Computed values

Task: estimate the r2SCAN+rVV10 result for BiCuOS [P4/nmm].
Answer: total magnetic moment 0.00 μB/formula unit